Simulation summary

Q: What does r2SCAN meta-GGA give for AuBa2Sr6 (Fm-3m, #225)?
A: The cell volume V (Z = 4) is 1957 Å³ and the volume per atom is 54.35 Å³.

Task: estimate the PET-OMat-S (machine-learned potential) result for C3NbTa2 (Cmcm, #63).
Answer: volume of the unit cell 271.1 Å³, number of atoms in the cell 24 and volume per atom 11.30 Å³

Task: estimate the r2SCAN+rVV10 result for C5H4CuO4 (P4_12_12, #92).
Answer: conventional cell volume 518.0 Å³ and number of formula units Z 4

Q: What does DFT (PBE) give for LiSbSeTe (P3m1, #156)?
A: The volume of the unit cell is 104.9 Å³, the number of formula units Z is 1 and the volume per atom is 26.23 Å³.